Q: What does r2SCAN give for WFePt2 (P4/mmm)?
A: The elastic constant C13 is 171.2 GPa, the elastic constant C33 is 392.9 GPa, the elastic constant C44 is 133.2 GPa, the largest on-site spin moment is 3.287 μ_B, the orbital moment m_orb of the most strongly magnetic element is 0.057 μ_B and the Poisson's ratio from the Hill-averaged bulk and shear moduli is 0.280.

Q: What does PBEsol give for NaTl2NbSe4 (I-42m)?
A: The elastic constant C13 is 13.32 GPa, the elastic constant C33 is 39.55 GPa, the elastic constant C44 is 2.55 GPa, the Poisson's ratio from the Hill-averaged bulk and shear moduli is 0.377, the isotropic aggregate V_P is 2.309 km/s and the v_t (polycrystal) is 1.025 km/s.

Task: estimate the HSEsol result for Y2SiSe (P4/mmm).
Answer: elastic constant C13 22.12 GPa, elastic constant C33 211.9 GPa, elastic constant C44 39.01 GPa, Poisson's ratio from the Hill-averaged bulk and shear moduli 0.241, isotropic aggregate V_P 5.440 km/s and v_t (polycrystal) 3.178 km/s

Q: What does rVV10 give for Sc2SiGeTe6 (R3)?
A: The elastic constant C13 is 13.37 GPa, the elastic constant C33 is 33.72 GPa, the elastic constant C44 is 10.67 GPa and the Poisson's ratio from the Hill-averaged bulk and shear moduli is 0.253.

Task: estimate the PBEsol result for Mn2FePt9 (P-3m1).
Answer: elastic constant C13 165.8 GPa, elastic constant C33 427.1 GPa, elastic constant C44 91.77 GPa, largest on-site spin moment 3.766 μ_B, Poisson's ratio from the Hill-averaged bulk and shear moduli 0.318 and isotropic aggregate V_P 4.646 km/s

Q: What does r2SCAN give for TaV3O8 (R-3)?
A: The elastic constant C13 is 224.3 GPa, the elastic constant C33 is 300.9 GPa, the elastic constant C44 is 117.8 GPa, the largest on-site spin moment is 1.227 μ_B, the Poisson's ratio from the Hill-averaged bulk and shear moduli is 0.339 and the isotropic aggregate V_P is 7.683 km/s.

Q: What does r2SCAN give for ZrMnPd6 (P4/mmm) (on the lattice of TaMnPd6)?
A: The elastic constant C13 is 170.4 GPa, the elastic constant C33 is 258.9 GPa, the elastic constant C44 is 110.3 GPa, the largest on-site spin moment is 4.289 μ_B, the Poisson's ratio from the Hill-averaged bulk and shear moduli is 0.334 and the isotropic aggregate V_P is 5.227 km/s.

Q: What does LDA give for AgZr2Al (P4/mmm)?
A: The elastic constant C13 is 101.8 GPa, the elastic constant C33 is 184.2 GPa, the elastic constant C44 is 88.15 GPa, the Poisson's ratio from the Hill-averaged bulk and shear moduli is 0.309, the isotropic aggregate V_P is 5.163 km/s and the v_t (polycrystal) is 2.713 km/s.